At the r²SCAN+rVV10 level, R3m RbIO3(11-20) on Pna21 CdP2(100) shows a W_sep of 0.36 J/m², a minimum atom–atom distance between film and substrate of 2.37 Å and an interfacial dipole energy of -0.65 eV.
According to a dielectric-dependent hybrid + SOC, the NaNbO3–NaSbO3 heterointerface on LSAT(001) (remark: this method failed a lab check: barrier for electrons) has a conduction band lineup (NaSbO3 measured from NaNbO3) of -0.586 eV.
According to DFT (r2SCAN), monoclinic NaTl2AsO4 in P21/m, #11 has a hull distance of 19 meV per atom, a cohesive energy per atom of 3.83 eV atom⁻¹, a volumetric mass density of 6.82 g/cm3 and an E_form (SOC) of -1.352 eV atom⁻¹.
According to DFT (r2SCAN), cubic SrCaInGa in F-43m, #216 has a Sr 4d projected DOS at the Fermi level (states/eV per Sr atom) of 0.28, a Ca 3d projected DOS at the Fermi level (states/eV per Ca atom) of 0.35, an In 5s projected DOS at the Fermi level (states/eV per In atom) of 0.033, an In 5p projected DOS at the Fermi level (states/eV per In atom) of 0.58, a Ga 4s projected DOS at the Fermi level (states/eV per Ga atom) of 0.075 and a Ga 4p projected DOS at the Fermi level (states/eV per Ga atom) of 0.48.
According to LDA (VWN), CrFe2Ni5 in I4/mmm (remark: doubtful) has a net magnetic moment μ of 0.6 μB per atom.
At the PET-MAD-S 1.6 (machine-learned potential) level, hexagonal MoVN2 in P-6, #174 shows a softest optical mode frequency at q = 0 (negative if unstable) of 209.6 cm⁻¹.
According to r²SCAN + SOC, orthorhombic LaCoHf2N4 in Cmcm, #63 has a cobalt orbital moment m_orb for S ∥ a of 0.091 Bohr magnetons and a Co orbital magnetic moment (spin quantization axis along b) of 0.091 Bohr magnetons.
According to HISS, tetragonal GdCuMnGe2 in I-4m2, #119 (ε_biax = -3.6% in the (100) plane) has a softest optical mode frequency at q = 0 (negative if unstable) of 86.87 cm⁻¹.
At the vdW-DF3-opt2 level, cubic perovskite cesium calcium chloride in Pm-3m, #221 shows an enthalpy of formation of -2.5 eV atom⁻¹.
At the DFT (PBEsol) level, tetragonal TaTi2W3 in P4/mmm, #123 (remark: without LO-TO splitting) shows an ω_max(Γ) of 263 cm⁻¹.
According to DFT (PBEsol), Y2Hg2In in P4/mbm has a volume of 25 A^3/atom.
According to MACE-MPA-0 (machine-learned potential), hexagonal GdPdGa in P-62m, #189 has a c44 of 45.91 GPa, a polycrystalline Poisson's ratio ν (Hill average) of 0.342, a longitudinal sound speed in the polycrystalline material of 3.713 km/s, a polycrystalline shear wave velocity of 1.822 km/s and an elastic Debye temperature θD of 222.5 K.
According to r²SCAN+U, monoclinic Cu2Co3Mn3O16 in Cm, #8 (remark: One compound that might be among its lowest competing phases, Cu2Co3MnO8 (structure by analogy, space group P4_332, with 56 atoms in its primitive cell), went uncalculated, so the energy above the hull may be too low) has a hull distance of 207 meV per atom.
According to DFT (r2SCAN), orthorhombic SbAs3 in Pmm2, #25 has a bare Drude plasma energy of 2.41 eV, a minimum Drude plasma frequency over polarization directions of 1.47 eV, a lowest plasmon energy of 17.66 eV, a fraction of incident sunlight absorbed by an opaque specimen of 40 % and a width of the hyperbolic region of 0.04 eV.
According to DFT (r2SCAN), monoclinic SrCaGaGeN in P21/m, #11 (T = 600 K) has a lattice contribution to the thermal conductivity of 1.9 W/(m·K), a lattice thermal conductivity κ_pure of isotopically pure material of 1.9 W/(m·K), a polycrystalline lattice thermal conductivity (100 nm grain size) of 1.5 W/(m·K), a lattice heat diffusivity of 1.0 mm²/s, an isochoric heat capacity Cv of 1.85 MJ/(m³ K) and a heat-capacity-weighted anharmonic linewidth-to-frequency ratio in percent of 4.8.
At the DFT (r2SCAN) level, the neutral Se vacancy (V(Se)) in orthorhombic LaCrSe3 in Pnma, #62 (Se-rich growth conditions, 4c site at fractional coordinates (0.49, 0.25, 0.11)) shows an E_form of 2.6 eV.
According to DFT (r2SCAN), monoclinic CaCuMnSe3 in P21/m, #11 has an average Bader volume per Ca atom of 14.0 Å^3, an average Bader volume per Cu atom of 12.9 Å^3, an average Bader volume per Mn atom of 11.6 Å^3 and an average Bader volume per Se atom of 29.7 Å^3.
At the DFT (r2SCAN) level, triclinic RbMnO2 in P-1, #2 shows a volume of 17 A^3/atom.
At the DFT (r2SCAN) level, the (211) surface of Mg3ZnO4 in P-43m (ending in half a plane of Mg2O2 over MgZnO2, from the bulk band edges) shows an E_vac − E_VBM of 6.2 eV.
According to GFN1-xTB (tight binding), Ga2Al2P3Sb in Cm has an elastic Debye temperature θD of 355.1 K.
According to DFT (r2SCAN), monoclinic Bi2ZnO4 in C2/m, #12 has a number of electrons in occupied 2p states per O atom of 5.1 and an occupied O 2p band center relative to the valence band maximum of -2.75 eV.
At the DFT (r2SCAN) level, monoclinic Zn47Cr15Zr2N64 in Cm, #8 shows a volumetric mass density of 5.60 g/cm3 and an E_hull (compound itself excluded from the hull) of 16 meV per atom.
According to r²SCAN+rVV10, rhombohedral KSc2Zr2C3F2 in R-3m, #166 has a volumetric mass density of 4.64 g/cm3, an E_hull (compound itself excluded from the hull) of 27 meV per atom, a cohesive energy per atom of 6.39 eV atom⁻¹ and a DOS at EF of 0.13 per eV per atom.
According to hybrid DFT (HSE06), CdSbP in C2 has a softest optical mode frequency at q = 0 (negative if unstable) of 50.65 cm⁻¹.
At the hybrid DFT (HSE06) level, trigonal Ba3Lu2TcO9 in P-3m1, #164 shows a magnitude of the largest Tc magnetic moment within atomic spheres of 0.54 Bohr magnetons.
At the r²SCAN+rVV10 level, tetragonal zirconium monotelluride (ZrTe) in P4/nmm, #129 (remark: metallic, and in good metals electrons carry most of the heat) shows a K/G of 1.40, a longitudinal wave speed cL of 3.80 km/s, a shear-wave speed cs of 2.30 km/s, an average elastic wave velocity vm of 2.54 km/s, a Debye temperature θD of 258 K and a κ_min of 0.54 W/(m·K).
At the DFT (r2SCAN) level, monoclinic BaAg2SiSeS3 in Cm, #8 shows a F_vib including zero-point energy at 50 K of 32 meV per atom, a F_vib including zero-point energy at 100 K of 25 meV per atom, a F_vib including zero-point energy at 200 K of 1 meV per atom, a F_vib including zero-point energy at 298 K of -34 meV per atom, a F_vib including zero-point energy at 600 K of -182 meV per atom and a F_vib including zero-point energy at 1000 K of -437 meV per atom.
At the r²SCAN+rVV10 level, orthorhombic hafnium nitride bromide (HfNBr) in Pmmn, #59 (T = 300 K) shows a κL,a of 16 W/(m·K), a phonon thermal conductivity along b of 12 W/(m·K) and a κL,c of 0.87 W/(m·K).
At the r²SCAN+U level, orthorhombic Sr2Mo2O5N in Pmmm, #47 shows a C11 of 397 GPa, a C12 of 87.7 GPa, a C13 of 150 GPa, a C22 of 314 GPa, a C23 of 91.6 GPa and a C33 of 325 GPa.
According to r²SCAN+rVV10, a-Ge21In15Te64 (remark: a learned potential made the glass) has a gravimetric density of 5.648 g/cm3, an E-modulus of 26.2 GPa, a mean coordination number (MCN) of 2.98, a bond length (mean) of 2.785 Å and a formation energy of -0.0832 eV atom⁻¹.
According to BEEF-vdW, trigonal PbHgZn2Te4 in P3m1, #156 has an E_onset (α = 10 μm⁻¹) of 1.363 eV, a reflectance at 589 nm of 35.42 %, a refractive index n (λ = 589 nm) of 3.680, an optical constant k at λ = 589 nm of 0.944, a refractive index n (λ = 193 nm) of 1.171 and an optical constant k at λ = 193 nm of 1.937.
According to DFT (r2SCAN), cubic NbFeRuAl in F-43m, #216 has an averaged Nb self-IFC of 264 N/m, an averaged Fe self-IFC of 179 N/m, an averaged Ru self-IFC of 266 N/m and an averaged Al self-IFC of 164 N/m.